Simulation summary

Task: estimate the PBEsol+DMFT result for RuMoNb$_2$ [P4/mmm].
Answer: linear specific heat coefficient γ 4.088 mJ/(mol K²)